Simulation summary

With DFT-r2SCAN, we obtain for Ag2HfS3 (space group Cmce) a 11 component of the elastic stiffness tensor in Voigt notation of 117 GPa, a 12 component of the elastic stiffness tensor in Voigt notation of 61.6 GPa, a 13 component of the elastic stiffness tensor in Voigt notation of 46.0 GPa, a 22 component of the elastic stiffness tensor in Voigt notation of 134 GPa, a 23 component of the elastic stiffness tensor in Voigt notation of 65.2 GPa and a 33 component of the elastic stiffness tensor in Voigt notation of 107 GPa.